Formula & Symmetry & Theory & Result \\
\hline
trigonal Nb$_{2}$Ru & P-3m1 & PBEsol+SOC & calculated band gap 0.0 eV \\
triclinic C$_{8}$H$_{22}$N$_{8}$NiO$_{10}$ & P-1 & r2SCAN+rVV10 & bulk modulus divided by modulus of rigidity 2.59; longitudinal sound velocity v$_{L}$ 4.82 km/s; shear sound velocity 2.43 km/s; Debye sound velocity v$_{D}$ 2.73 km/s; Debye temp. 408 K; theoretical minimum κ$_{L}$ 1.4 W/m·K \\